Within DFT (LDA), tetragonal TaCs3Se4 (I-42m) is found to have a cell volume V of 735.5 Å³ and a number of formula units Z of 2. orthorhombic Pt2Co2Hf3Si5 (Pmm2) was studied in MACE-MPA-0 (machine-learned potential), where its unit cell volume (12 atoms) equals 200.7 Å³ and its volume per atom equals 16.73 Å³.